Al₇FO₁₆Sr₆ [I4̄2d], iron substitutional on aluminum (Fe_{Al}), on the 16e position, fractional coordinates 0.02, 0.73, 0.39
functional: r²SCAN with HSE06 band edges
transition level below conduction band (+2/+1): 4.88 eV
transition level above valence band (+1/0): 1.46 eV
transition level below conduction band (+1/0): 3.80 eV
transition level above valence band (0/-1): 4.68 eV

zinc blende InP [F4̄3m], selenium substitutional on phosphorus (Se_{P})
functional: HSE06
remark: further charges may be stable
transition level below conduction band (+1/0): 0.00 eV
lab value: InP (F-43m): defect level below the conduction band = 7 meV (for Se, donor)

Se₅Th₂ [Pbcn], bromine substitutional on selenium (Br_{Se}), 4c (0, 0.75, 0.25)
functional: r²SCAN with HSE06 band edges
remark: further charges may be stable
transition level below conduction band (+1/0): 0.00 eV

CaO₃Si-walstromite, oxygen interstitial (Oᵢ)
functional: r²SCAN with HSE06 band edges
transition level below conduction band (+2/+1): 6.37 eV
transition level above valence band (+1/0): 1.10 eV
transition level below conduction band (+1/0): 5.50 eV
transition level above valence band (0/-1): 2.98 eV
transition level below conduction band (0/-1): 3.61 eV

bixbyite In2O3 [Ia-3], Hf on In's site, site 24d at 0.28 0 0.25
functional: r²SCAN with HSE06 band edges
remark: further charges may be stable; Its formation energy is below zero at every Fermi level, so either the crystal takes up this defect in bulk, or a competing phase that would limit it isn't listed
transition level below conduction band (+1/0): 0.03 eV

GeO₄Pd [C2/m], oxygen interstitial (Oᵢ)
functional: r²SCAN+rVV10 with HSE06 band edges
transition level below conduction band (+2/+1): 2.70 eV
transition level above valence band (+1/0): 1.14 eV
transition level below conduction band (+1/0): 1.97 eV

ClOSc [Pmmn], nitrogen substitutional on oxygen (N_{O})
functional: r²SCAN+rVV10 with HSE06 band edges
transition level below conduction band (+3/+2): 5.86 eV
transition level above valence band (+2/0): 1.23 eV
transition level below conduction band (+2/0): 4.77 eV
transition level above valence band (0/-1): 1.77 eV
transition level below conduction band (0/-1): 4.22 eV

Aurivillius-phase Bi₂Nb₂O₉Sr [Cmc2₁], strontium-on-bismuth antisite defect (Sr_{Bi})
functional: HSE06
transition level below conduction band (+1/-1): 2.76 eV